With DFT-r2SCAN, we obtain for Pd6SnSb [P4/mmm] an electrons per atom (filled shells, Pd 4d) of 9.4, a band centre from the Fermi level (filled shells, Pd 4d) of -3.15 eV, an electrons per atom (filled shells, Sn 5s) of 1.4, a band centre from the Fermi level (filled shells, Sn 5s) of -8.04 eV, an electrons per atom (filled shells, Sn 5p) of 2.4 and a band centre from the Fermi level (filled shells, Sn 5p) of -4.62 eV.

With DFT-r2SCAN, we obtain for Sc2NiCuGa4 [Amm2] a volume of 16 Å³/atom.

With r²SCAN+rVV10, we obtain for L12 Ni3Ge an energy of formation of -0.3 eV/atom. In the lab, it shows a formation enthalpy of -117 kJ/mol.

Calculations on Rb3NaPbO4 [P21/c] with DFT-r2SCAN yield a mean electron mass of 0.50 m_e.

With DFT-r2SCAN, we obtain for BaAs2O6 [C2/c] (temperature: 300 K) a lattice thermal conductivity within one 100 nm grain (a) of 2.9 W/(m K), a lattice thermal conductivity within one 100 nm grain (b) of 2.3 W/(m K) and a lattice thermal conductivity within one 100 nm grain (c) of 4.8 W/(m K).

Calculations on TaPd12In3 [P4/mmm] with DFT-r2SCAN yield an interband ε2 (3 eV) of 15 and an interband ε2 (5 eV) of 5.8.

With r²SCAN+rVV10, from the Fermi surface, we obtain for WNi8 [I4/mmm] a mean plasma frequency of 4.02 eV.

With DFT-HSE06, we obtain for Co5FeS8 [F-43m] a theoretical band gap of 1.3 eV.

Calculations on Sc2Co3Pt [R-3m] with DFT-r2SCAN (remark: without LO-TO splitting) yield a top optical phonon of 322 cm-1.

Calculations on La4FeAl [P-1] with DFT-r2SCAN yield a mean Bader basin volume (La) of 29.8 Å³, a mean Bader basin volume (Fe) of 23.7 Å³ and a mean Bader basin volume (Al) of 37.3 Å³.

Calculations on TiGeO4 [I-4] with r²SCAN+D3(BJ)-ATM yield an energy of formation of -2.5 eV/atom.

With r²SCAN+rVV10, we obtain for CsNpTe2 [R-3m] a net moment of 1.0 μB/atom.

With r²SCAN+rVV10, we obtain for I-42m Cu2HgSiTe4(001) on Pn-3m Cu2O(110), fit 2 a shortest distance across of 1.98 Å.

With RPBE, we obtain for the (001) surface of Y4Al3Si [Imm2] an adsorption energy of H by RPBE of -0.41 eV, an adsorption energy of CH3 by RPBE of 0.37 eV and an adsorption energy of H less that of CH3 by RPBE of -0.79 eV.

With r²SCAN+rVV10, we obtain for SrRuB [P4/nmm] an electrons per atom (filled shells, Ru 4d) of 7.5, a band centre from the Fermi level (filled shells, Ru 4d) of -2.78 eV, an electrons per atom (filled shells, B 2p) of 2.4 and a band centre from the Fermi level (filled shells, B 2p) of -3.49 eV.

Calculations on YIrAl11 [C2/m] with DFT-r2SCAN yield an interband ε2 (3 eV) of 17 and an interband ε2 (5 eV) of 6.1.

With DFT-r2SCAN, we obtain for KSbO(OH)4 [P-1] an electrons' distance to the next band at their edge of 2.33 eV, a holes' least distance to the next band, among the states near their edge of 0.11 eV, a hole mass in the lightest direction of 2.03 mₑ, a distance from the holes' edge to the other spin's of 0.00 eV and a holes' distance to the next band at their edge of 0.20 eV.

With r²SCAN+rVV10, we obtain for KInO [C2/m] a net moment of 0.0 μB/atom.

With r²SCAN+U+rVV10, we obtain for Ni(BF4)2 [C2/c] a field gradient Vzz (Ni) of 1.20 ×10²¹ V/m², a field gradient's asymmetry (Ni) of 0.43, a quadrupole coupling size (Ni) of 4.69 MHz, a highest NQR line (Ni) of 2.42 MHz, a field gradient Vzz (B) of -0.84 ×10²¹ V/m² and a field gradient's asymmetry (B) of 0.11.

Calculations on Li2Cu5Zn5 [C2/m] with DFT-r2SCAN yield an energy of formation of -0.1 eV/atom.

With DFT-r2SCAN, we obtain for a random alloy of TaxTi1−xB2 (x = 0.5) [P6/mmm] a mixing energy of -36.3 meV/atom, an interaction parameter of -0.436 eV per shared site, a net spin moment of 0.00 μB/atom, a density of 8.54 g/cm³ and a volume above Vegard's law of 0.0 %.

With r²SCAN with HSE06 band edges, we obtain for a Si-on-Hf substitution (SiHf) in monoclinic HfO2 [P21/c] (remark: further charges may be stable) a transition level above valence band (+1/0) of 0.98 eV and a transition level below conduction band (+1/0) of 4.71 eV.

Calculations on FrSbBrF3 [P-1] with DFT-r2SCAN yield a mean on site force constant (Fr) of 28 N/m, a mean on site force constant (Sb) of 314 N/m, a mean on site force constant (Br) of 31 N/m and a mean on site force constant (F) of 110 N/m.

Calculations on the Mo2N(101)/hexagonal CuAlO2(11-20) interface with r²SCAN+rVV10 with HSE06 band edges (remark: this method failed a lab check: a barrier's change between two metals on one substrate) yield an electron barrier of 1.59 eV and a hole barrier of 1.91 eV.

Calculations on LiHfNiAl [F-43m] with DFT-r2SCAN yield a mean Bader charge (Li) of 0.81 e, a mean Bader charge (Hf) of 1.26 e, a mean Bader charge (Ni) of -2.56 e and a mean Bader charge (Al) of 0.49 e.

With DFT-r2SCAN, we obtain for Mg7Pd2Zn [P3m1] an interband ε2 (3 eV) of 5.7 and an interband ε2 (5 eV) of 2.0.

Calculations on K4SrU3O12 [Im-3m] with DFT-r2SCAN yield an energy above hull of 0.0 meV/atom, a cohesive energy of 5.82 eV/atom, a density of 5.80 g/cm³ and a formation energy with spin-orbit coupling of -3.075 eV/atom.

With r²SCAN with HSE06 band edges, we obtain for an Yb-on-Na substitution (YbNa) in α-NaSbS2 (at the chemical potential limit most favorable to the defect) (remark: further charges may be stable) a formation energy with Fermi level in mid gap of 0.59 eV.

With DFT-r2SCAN, we obtain for the (1 0 0) surface of Sr2Pd2Ge [Fdd2] (Ge-terminated, with Sr beneath and, on the other side, SrPd-terminated, with SrPd and Ge beneath) a mean surface energy of 0.86 J/m² and a mean tensile surface stress averaged over directions of 0.9 N/m.

With r²SCAN+rVV10, we obtain for KLaIn2Br6 [R3] a quadrupole coupling size (La) of 12.0 MHz and a highest NQR line (La) of 2.56 MHz.

With r²SCAN with spin–orbit coupling, we obtain for electrons in Ag3Rh(PO4)2 [C2/m] a Seebeck coefficient at 900 K (doping 1e+18 per cm³) of -734 μV/K, a Seebeck coefficient at 900 K (doping 1e+19 per cm³) of -537 μV/K, a Seebeck coefficient at 900 K (doping 1e+20 per cm³) of -345 μV/K and a Seebeck coefficient at 900 K (doping 1e+21 per cm³) of -173 μV/K.

Calculations on Cu6ZnO8 [Fm-3m] with DFT-r2SCAN yield a quadrupole coupling size (Zn) of 3.28 MHz, a highest NQR line (Zn) of 0.968 MHz, a field gradient Vzz (O) of -10.5 ×10²¹ V/m², a field gradient's asymmetry (O) of 0.25, a quadrupole coupling size (O) of 6.51 MHz and a highest NQR line (O) of 1.93 MHz.